First-principles data

crystal	symmetry	case	functional	remark	result
monoclinic yttrium pyrosilicate	P21/m	Cl_O, crystallographic site 4f, (x, y, z) = (0.33, 0.08, 0.59)	DD-RSH-CAM	further charges may be stable	E(+/-) - E_VBM 6.93 eV; E_CBM - E(+/-) 2.13 eV
orthorhombic CaGaAlS4	Cmcm	-	DFT-r2SCAN	-	elastic modulus c44 5.0 GPa; elastic modulus c55 15.5 GPa; elastic modulus c66 14.6 GPa
hexagonal SrRhGa3	P63/mmc	-	DFT-r2SCAN	-	ε_2 at 3 eV excluding the intraband (Drude) term 13; ε_2 at 5 eV excluding the intraband (Drude) term 6.5
double perovskite Sr2YSbO6	-	N_O, at (0.27, 0.7, 0.04) on a 4e lattice site	DD-RSH-CAM	-	E(+/0) - E_VBM 2.78 eV; E_CBM - E(+/0) 4.55 eV; E(0/-) - E_VBM 3.75 eV; E_CBM - E(0/-) 3.57 eV
triclinic CoFeV4O12	P1	-	r2SCAN+U	-	elastic modulus c24 6.2 GPa; elastic modulus c25 2.6 GPa; elastic modulus c26 3.8 GPa; elastic modulus c34 4.2 GPa; elastic modulus c35 1.4 GPa; elastic modulus c36 4.2 GPa
trigonal La3N2S	P-3m1	-	DFT-r2SCAN	-	bulk modulus B 110 GPa
monoclinic yttrium sesquitelluride	C2/m	at T = 300 K	r2SCAN+rVV10	-	lattice heat conductivity 3.2 W m-1 K-1; lattice thermal conductivity without isotope scattering 3.3 W m-1 K-1; phonon thermal conductivity κ_ph in grains of size 100 nm 2.0 W m-1 K-1; phonon thermal diffusivity 2.8 mm²/s; isochoric heat capacity per unit volume 1.17 MJ/(m³ K); anharmonic phonon linewidth as a percentage of phonon frequency (weighted by heat capacity) 1.0
tetragonal Ni2FeF6	P42/mnm	-	r2SCAN+U	-	calculated band gap E_g 2.8 eV
monoclinic PdCu3Au	Cm	-	DFT-r2SCAN	-	volume 14 Å³ per atom
tetragonal EuRh2Ge2	I4/mmm	-	DFT-r2SCAN	metallic, and in good metals electrons carry most of the heat	Pugh's ductility index (B/G) 1.62; v_l 4.63 km/s; sound velocity v_T (shear mode) 2.69 km/s; average sound velocity 2.99 km/s; T_D 337 K; κ_ph,min 0.80 W m-1 K-1
ScIn2Se4	R-3m	(0001) surface	r2SCAN+rVV10	-	specific surface energy 0.1 J m⁻²
crystalline Cr3Ni on amorphous Al2O3 with 7 O/nm² between them	-	-	DFT-r2SCAN	a learned potential made the glass	separated-electrode WF 5.016 eV; work of separation W_sep without relaxation 2.255 J m⁻²
triclinic Ba10YBi9O30	P-1	-	DFT-r2SCAN	-	calculated band gap E_g 0.7 eV
CaPt2B2C	I4/mmm	-	DFT-r2SCAN	-	product of resistivity and electron mean free path along the least favourable axis 30.0 ×10⁻¹⁶ Ω m²
AuSnAs	C2	-	HSE06 with spin–orbit coupling	-	Seebeck coefficient S of the undoped material in its most conductive direction at 300 K 15 uV/K; Seebeck coefficient S of the undoped material in its most conductive direction at 600 K 25 uV/K; Seebeck coefficient S of the undoped material in its most conductive direction at 900 K 26 uV/K; Seebeck coefficient S of the undoped material at 300 K along the axis of second-highest conductivity -156 uV/K; Seebeck coefficient S of the undoped material at 600 K along the axis of second-highest conductivity -133 uV/K; Seebeck coefficient S of the undoped material at 900 K along the axis of second-highest conductivity -94 uV/K
monoclinic In4SiO8	C2/m	12 GPa	DFT-r2SCAN	-	volume 12 Å³ per atom